Simulation summary

compound; space group; system; theory; result
CdGaPS; R3m; S vacancy, in the growth that favours it most; r2SCAN with HSE06 band edges; "defect formation energy at the valence band maximum (q = +2) -0.18 eV; defect formation energy at the valence band maximum (q = +1) 0.60 eV; defect formation energy at the valence band maximum (q = 0) 0.80 eV; defect formation energy at the valence band maximum (q = -1) 2.93 eV; defect formation energy at the valence band maximum (q = -2) 5.21 eV"
Cu2CdGeSe4; Pmn21; Cu vacancy, in the growth that favours it most; r2SCAN with HSE06 band edges; "defect formation energy at the valence band maximum (q = 0) 0.63 eV; defect formation energy at the valence band maximum (q = -1) 0.68 eV"